Y3Pt3In2Sn [Amm2, no. 38]; r²SCAN; energy above the ground-state hull 0.0 meV per atom; cohesion energy 5.31 eV per atom; DOS(EF) 0.47 per eV per atom; bare Sommerfeld coefficient 10.08 mJ/(mol K²); crystallographic density Dx 10.23 g/cm³; formation enthalpy with spin-orbit coupling -1.137 eV per atom
Zr2Ir3In2 [R-3m, no. 166]; r²SCAN; energy above the ground-state hull 0.0 meV per atom; cohesion energy 6.09 eV per atom; DOS(EF) 0.27 per eV per atom; bare Sommerfeld coefficient 4.48 mJ/(mol K²); crystallographic density Dx 12.28 g/cm³; formation enthalpy with spin-orbit coupling -0.717 eV per atom
Y2Ir3Ga [R-3m, no. 166]; r²SCAN; energy above the ground-state hull 11 meV per atom; cohesion energy 6.31 eV per atom; DOS(EF) 0.51 per eV per atom; bare Sommerfeld coefficient 7.20 mJ/(mol K²); crystallographic density Dx 12.78 g/cm³; formation enthalpy with spin-orbit coupling -0.890 eV per atom
HfNb2Ge [Cmcm]; r²SCAN; energy above the ground-state hull 32 meV per atom; cohesion energy 6.27 eV per atom; DOS(EF) 0.54 per eV per atom; bare Sommerfeld coefficient 5.12 mJ/(mol K²); crystallographic density Dx 9.95 g/cm³; formation enthalpy with spin-orbit coupling -0.490 eV per atom
SrCo4As12 [Im-3, no. 204]; r²SCAN; energy above the ground-state hull 51 meV per atom; cohesion energy 3.59 eV per atom; DOS(EF) 0.33 per eV per atom; bare Sommerfeld coefficient 13.4 mJ/(mol K²); crystallographic density Dx 7.01 g/cm³
Sc3RhIn2AlGe2 [Amm2, no. 38]; r²SCAN; energy above the ground-state hull 45 meV per atom; cohesion energy 4.51 eV per atom; DOS(EF) 0.34 per eV per atom; bare Sommerfeld coefficient 7.20 mJ/(mol K²); crystallographic density Dx 6.23 g/cm³
Ti4FeCo [Cmmm, no. 65]; r²SCAN; energy above the ground-state hull 40 meV per atom; cohesion energy 4.86 eV per atom; DOS(EF) 0.82 per eV per atom; bare Sommerfeld coefficient 11.64 mJ/(mol K²); crystallographic density Dx 5.87 g/cm³
Ca2Ag2Au3 [C2/m, no. 12]; r²SCAN; energy above the ground-state hull 36 meV per atom; cohesion energy 3.43 eV per atom; DOS(EF) 0.29 per eV per atom; bare Sommerfeld coefficient 4.76 mJ/(mol K²); crystallographic density Dx 9.74 g/cm³; formation enthalpy with spin-orbit coupling -0.545 eV per atom
TmSc2In3Te6 [C2/m, no. 12]; r2SCAN+rVV10 (remark: 4f levels left out); energy above the ground-state hull 25 meV per atom; DOS(EF) 0.09 per eV per atom; bare Sommerfeld coefficient 2.5 mJ/(mol K²); crystallographic density Dx 6.15 g/cm³; formation enthalpy with spin-orbit coupling -1.013 eV per atom
orthorhombic La4Ni3O10 [Cmce, no. 64]; r2SCAN+U; energy above the ground-state hull 0.0 meV per atom; DOS(EF) 0.11 per eV per atom; bare Sommerfeld coefficient 4.6 mJ/(mol K²); crystallographic density Dx 7.09 g/cm³; vs measured: La4Ni3O10 (Fmmm): density = 7.16 g/cm³ (powder, 298 K, from literature cell parameters, X-ray density)
Nb2Fe5AlB2 [P4/mbm]; r²SCAN; energy above the ground-state hull 181 meV per atom; cohesion energy 5.46 eV per atom; DOS(EF) 0.29 per eV per atom; bare Sommerfeld coefficient 6.9 mJ/(mol K²); crystallographic density Dx 7.87 g/cm³
Ba2ZnScSe5 [Cmc21, no. 36]; r2SCAN+rVV10; energy above the ground-state hull 84 meV per atom; cohesion energy 4.40 eV per atom; DOS(EF) 0.52 per eV per atom; bare Sommerfeld coefficient 11.07 mJ/(mol K²); crystallographic density Dx 5.23 g/cm³
Fe2Pd6Zn [Fmmm, no. 69]; r²SCAN; energy above the ground-state hull 16 meV per atom; cohesion energy 4.18 eV per atom; DOS(EF) 0.35 per eV per atom; bare Sommerfeld coefficient 7.56 mJ/(mol K²); crystallographic density Dx 10.51 g/cm³
SrLa4Pd4 [I4/m, no. 87]; r²SCAN; energy above the ground-state hull 78 meV per atom; cohesion energy 4.44 eV per atom; DOS(EF) 0.62 per eV per atom; bare Sommerfeld coefficient 13.14 mJ/(mol K²); crystallographic density Dx 6.32 g/cm³
FePd4Au [Pmmm, no. 47]; r²SCAN; energy above the ground-state hull 27 meV per atom; cohesion energy 4.20 eV per atom; DOS(EF) 0.53 per eV per atom; bare Sommerfeld coefficient 7.44 mJ/(mol K²); crystallographic density Dx 12.52 g/cm³; formation enthalpy with spin-orbit coupling -0.123 eV per atom
LaZrIr2Al [I-4m2, no. 119]; r²SCAN; energy above the ground-state hull 19 meV per atom; cohesion energy 6.41 eV per atom; DOS(EF) 0.73 per eV per atom; bare Sommerfeld coefficient 8.65 mJ/(mol K²); crystallographic density Dx 10.24 g/cm³; formation enthalpy with spin-orbit coupling -0.917 eV per atom